Calculated properties

Ga2IrSr (Cmcm) by r²SCAN => bulk modulus B 67 GPa